DFT results

formula, symmetry, case, functional, frequency below which heat is carried (50%) [cm-1], frequency below which heat is carried (90%) [cm-1]
NbAs, I41md, at 600 K, r2SCAN meta-GGA, 129, 206
tetragonal Sn2Fe, "I4/mcm, No. 140", calculated at 300 K, r2SCAN meta-GGA, 53, 139
Y5Ge3, P63/mcm, at 600 K, r2SCAN meta-GGA, 65, 139
tetragonal In5AgTe8, "P-42m, No. 111", calculated at 300 K, r2SCAN+rVV10, 26, 51
hexagonal LaCl3, "P6_3/m, No. 176", calculated at 600 K, r2SCAN+rVV10, 47, 149
wurtzite-stannite MgCu2SiS4, -, calculated at 600 K, r2SCAN meta-GGA, 37, 70
tetragonal SnGaCuSe4, "I-4, No. 82", calculated at 600 K, r2SCAN+rVV10, 35, 61
cubic Zr2Ac2O7, "Fd-3m, No. 227", calculated at 600 K, r2SCAN meta-GGA, 58, 263
Pr2Be2GeO7, P-421m, at 300 K, r2SCAN meta-GGA, 55, 131
trigonal Gd2TeS2, "P-3m1, No. 164", calculated at 600 K, r2SCAN+rVV10, 50, 107
tetragonal RuZnTeO6, "P4_2nm, No. 102", calculated at 300 K, r2SCAN meta-GGA, 80, 197
monoclinic ZrMnSe3, "C2/m, No. 12", calculated at 300 K, r2SCAN meta-GGA, 31, 101
orthorhombic Lu2SrO4, "Cmcm, No. 63", calculated at 600 K, r2SCAN meta-GGA, 71, 173
YAB (YAl3(BO3)4), R32, at 600 K, r2SCAN meta-GGA, 125, 356
hexagonal In2S3, "P6_1, No. 169", calculated at 300 K, r2SCAN+rVV10, 25, 54
gugiaite (BeCa2Si2O7), -, calculated at 600 K, r2SCAN meta-GGA, 89, 588
Co2PtS4, Fd-3m, at 300 K, r2SCAN meta-GGA, 53, 192
10H-SiC, P3m1, at 600 K, r2SCAN meta-GGA, 206, 397
FeAuO4, I41md, at 300 K, r2SCAN+U, 76, 155
orthorhombic Al3LaSrO7, "Cmm2, No. 35", calculated at 600 K, r2SCAN meta-GGA, 62, 413
K2MgRuH6, P-3m1, at 300 K, r2SCAN meta-GGA, 67, 177
Sr2Sb2O7 weberite, -, calculated at 300 K, r2SCAN meta-GGA, 56, 226
rhombohedral Sr6CaHfB6O18, "R-3, No. 148", calculated at 300 K, r2SCAN meta-GGA, 47, 189
hexagonal Sr4OBr6, "P6_3mc, No. 186", calculated at 300 K, r2SCAN+rVV10, 28, 108
Ba2SeS, Pmmn, at 600 K, r2SCAN+rVV10, 42, 87
monoclinic RuCa2K3O6, "C2/m, No. 12", calculated at 300 K, r2SCAN meta-GGA, 69, 216
C40 TaSi2, P6422, at 600 K, r2SCAN meta-GGA, 71, 135
tetragonal Cu2EuNaF8, "I422, No. 97", calculated at 300 K, r2SCAN meta-GGA, 49, 144
monoclinic BeZnTe2, "Cm, No. 8", calculated at 600 K, r2SCAN+rVV10, 40, 92
monoclinic Ca4Se3S, "P2/c, No. 13", calculated at 300 K, r2SCAN+rVV10, 62, 124
half-Heusler ZrNiGe, F-43m, at 300 K, r2SCAN meta-GGA, 113, 198
PtTe, R-3m, at 600 K, r2SCAN+rVV10, 37, 67